Simulation summary

LaIrPtGe2 in P4/nmm / DFT (r2SCAN) / La 5d partial density of states at the Fermi level per eV per La atom: 0.53 / La 4f partial density of states at the Fermi level per eV per La atom: 0.067 / Ir 5d partial density of states at the Fermi level per eV per Ir atom: 0.25 / Pt 5d partial density of states at the Fermi level per eV per Pt atom: 0.19 / Ge 4s partial density of states at the Fermi level per eV per Ge atom: 0.049 / Ge 4p partial density of states at the Fermi level per eV per Ge atom: 0.24
MnCr2V2 in Cmcm, No. 63 / DFT (r2SCAN) / V 3d partial density of states at the Fermi level per eV per V atom: 0.59 / Cr 3d partial density of states at the Fermi level per eV per Cr atom: 0.26 / Mn 3d partial density of states at the Fermi level per eV per Mn atom: 0.29
InIr4MgSc2 in P4/mmm, No. 123 / DFT (r2SCAN) / Sc 3d partial density of states at the Fermi level per eV per Sc atom: 0.32 / Ir 5d partial density of states at the Fermi level per eV per Ir atom: 0.21 / In 5s partial density of states at the Fermi level per eV per In atom: 0.034 / In 5p partial density of states at the Fermi level per eV per In atom: 0.36
Au3Ba6O in Cmc2_1, No. 36 / DFT (r2SCAN) / Ba 5d partial density of states at the Fermi level per eV per Ba atom: 0.94 / Au 5d partial density of states at the Fermi level per eV per Au atom: 0.032 / O 2p partial density of states at the Fermi level per eV per O atom: 0.063
Ni5Ti3 in P4/mmm, No. 123 / DFT (r2SCAN) / Ti 3d partial density of states at the Fermi level per eV per Ti atom: 0.58 / Ni 3d partial density of states at the Fermi level per eV per Ni atom: 0.34
Fr2CuCrSe4 in Fddd / r2SCAN+rVV10 / Cu 3d partial density of states at the Fermi level per eV per Cu atom: 0.37 / Cr 3d partial density of states at the Fermi level per eV per Cr atom: 1.38 / Se 4p partial density of states at the Fermi level per eV per Se atom: 0.62
TiBaTe3 in C222_1, No. 20 / r2SCAN+rVV10 / Ba 5d partial density of states at the Fermi level per eV per Ba atom: 0.032 / Ti 3d partial density of states at the Fermi level per eV per Ti atom: 0.36 / Te 5s partial density of states at the Fermi level per eV per Te atom: 0.003 / Te 5p partial density of states at the Fermi level per eV per Te atom: 0.13
LaBa2Te3 in C2/m, No. 12 / r2SCAN+rVV10 / Ba 5d partial density of states at the Fermi level per eV per Ba atom: 0.49 / La 5d partial density of states at the Fermi level per eV per La atom: 0.94 / La 4f partial density of states at the Fermi level per eV per La atom: 0.16 / Te 5s partial density of states at the Fermi level per eV per Te atom: 0.002 / Te 5p partial density of states at the Fermi level per eV per Te atom: 0.046
PdNa2H2 in I4/mmm, No. 139 / DFT (r2SCAN) / Pd 4d partial density of states at the Fermi level per eV per Pd atom: 0.086 / H 1s partial density of states at the Fermi level per eV per H atom: 0.022
Mn2BaGe2 in I4/mmm, No. 139 / DFT (r2SCAN) / Ba 5d partial density of states at the Fermi level per eV per Ba atom: 0.15 / Mn 3d partial density of states at the Fermi level per eV per Mn atom: 0.20 / Ge 4s partial density of states at the Fermi level per eV per Ge atom: 0.007 / Ge 4p partial density of states at the Fermi level per eV per Ge atom: 0.13
ZrLaGe in I4/mmm, No. 139 / DFT (r2SCAN) / La 5d partial density of states at the Fermi level per eV per La atom: 0.54 / La 4f partial density of states at the Fermi level per eV per La atom: 0.052 / Zr 4d partial density of states at the Fermi level per eV per Zr atom: 0.93 / Ge 4s partial density of states at the Fermi level per eV per Ge atom: 0.008 / Ge 4p partial density of states at the Fermi level per eV per Ge atom: 0.16
NbMnP2 in Pnma / DFT (r2SCAN) / Nb 4d partial density of states at the Fermi level per eV per Nb atom: 0.46 / Mn 3d partial density of states at the Fermi level per eV per Mn atom: 0.49 / P 3p partial density of states at the Fermi level per eV per P atom: 0.059
In2Pd2HfScLi2 in P-4m2, No. 115 / DFT (r2SCAN) / Sc 3d partial density of states at the Fermi level per eV per Sc atom: 1.25 / Hf 5d partial density of states at the Fermi level per eV per Hf atom: 1.06 / Pd 4d partial density of states at the Fermi level per eV per Pd atom: 0.14 / In 5s partial density of states at the Fermi level per eV per In atom: 0.010 / In 5p partial density of states at the Fermi level per eV per In atom: 0.45
Sn2Cd2Sb3As in C2, No. 5 / r2SCAN+rVV10 / Cd 4d partial density of states at the Fermi level per eV per Cd atom: 0.00 / Sn 5s partial density of states at the Fermi level per eV per Sn atom: 0.00 / Sn 5p partial density of states at the Fermi level per eV per Sn atom: 0.00 / Sb 5s partial density of states at the Fermi level per eV per Sb atom: 0.00 / Sb 5p partial density of states at the Fermi level per eV per Sb atom: 0.004 / As 4s partial density of states at the Fermi level per eV per As atom: 0.00
ScWC2 in R-3m / DFT (r2SCAN) / Sc 3d partial density of states at the Fermi level per eV per Sc atom: 0.23 / W 5d partial density of states at the Fermi level per eV per W atom: 0.86 / C 2p partial density of states at the Fermi level per eV per C atom: 0.22
ZnIr2Hf3 in Cmmm, No. 65 / DFT (r2SCAN) / Hf 5d partial density of states at the Fermi level per eV per Hf atom: 0.66 / Ir 5d partial density of states at the Fermi level per eV per Ir atom: 0.59 / Zn 3d partial density of states at the Fermi level per eV per Zn atom: 0.008